First-principles data

Compound	Space group	Theory	Energy of formation [eV per atom]	observed
Rh2TeO6	P4_2/mnm	r2SCAN	-1.0	-
TiTeO5	P2_1/c	r2SCAN+rVV10	-2.0	-
FeAl2	Fddd	RPA@r2SCAN	-0.3	FeAl2 (P-1): formation enthalpy -18.9 kcal/mol (298 K)
ScTiOs2	Fm-3m	PBEsol	-0.5	-
Ti2NiAl	I4/mmm	r2SCAN	-0.4	-
Y4PtS3	Cmmm	r2SCAN	-2.0	-
NiMo3S4	P-1	r2SCAN	-0.7	-
Cs3RbS2	P-4m2	r2SCAN+rVV10	-1.3	-